Compound	Space group	Method	Result
FeCo2Zn	Fm-3m	DFT-PBE	formation energy per atom -0.04 eV/atom
orthorhombic OsSSe	Pmn21, orthorhombic	DFT-r2SCAN	theoretical density 9.79 g cm⁻³; decomposition energy (negative if stable) 40 meV/atom; E_coh 4.88 eV/atom